compound	space group	method	remark	magnetic moment [μB/formula unit]
rhombohedral WPbAg2O6	R3	r²SCAN	-	0.00
ScNi2TaO6	R3	HSE06	-	0.00
tetragonal AgPt4CoRu2	P4/mmm	PBEsol+SOC	another spin order may be lower	4.14
orthorhombic Cd2PI	Pmc21	HSE06+D3	-	0.00
hexagonal NiCeAs	P63/mmc	HSE06	-	1.01
W2Mn3B5	Cmcm	r²SCAN	-	7.72
tetragonal NiSrSi3	I4mm	r²SCAN	-	0.00
monoclinic NbAsS5	C2/c	r2SCAN+rVV10	-	0.00
trigonal In3Tl3TeS2	P31m	r2SCAN+rVV10	-	0.00
hexagonal WZnN2	P63/mmc	r²SCAN	-	0.00
tetragonal AlNiCoNb	P4/nmm	r²SCAN	doubtful; another spin order may be lower	1.64
orthorhombic FeRuO3	Amm2	PBEsol	not the ground state	3.32
Y2InGe2	P4/mbm	r²SCAN	-	0.00
cubic Cr4AlSe8	F-43m	r²SCAN	-	11.00
tetragonal InAuTi2	I4/mmm	r²SCAN	-	2.30
tetragonal Zn16CuAg7B8O32	I-42m	r2SCANh	-	0.00
hexagonal BeScSi	P63/mmc	r²SCAN	-	0.00
orthorhombic Mo3K2O10	Fmm2	r²SCAN	-	0.00
γ′-Ni3Al	Pm-3m	r²SCAN	-	0.87
trigonal RhCoRu	P3m1	PW91	another spin order may be lower	1.34
orthorhombic SnZnCuO4	Imma	r²SCAN	-	0.00
monoclinic MnNaCsSe3	P21/m	r2SCAN+rVV10	-	3.0
orthorhombic Cu4Th3Ge4	Immm	r²SCAN	-	0.00
monoclinic Cd2TeS	Cm	r2SCAN+rVV10	-	0.00
Pd3TiO8	Pm	r²SCAN	-	0.00
rhombohedral YOI	R-3m	rev-vdW-DF2	-	0.00
hexagonal Sn2Mn6YSi2Ge2	P6/mmm	PBEsol	another spin order may be lower	11.55
monoclinic NiPdPt2Fe2	Cm	HSE06	another spin order may be lower	9.08
cubic Rh3La4	I-43d	r²SCAN	-	0.00
Zr4Co5RhNi6	Fmmm	PBEsol	another spin order may be lower	4.48
tetragonal Pd4Mn	I4/m	r²SCAN	-	0.00
cubic V2NaO4	Fd-3m	LAK	another spin order may be lower	3.00